Simulation summary

| crystal | symmetry | system | method | cleaving energy [J m⁻²] |
|---|---|---|---|---|
| monoclinic InBiTe3 | P21/m | freestanding sheet, 2 layers | r2SCAN+D3(BJ) | 0.2 |
| rhombohedral MgI2 (magnesium iodide) | R-3m | freestanding sheet, 3 layers | r2SCAN+rVV10 | 0.2 |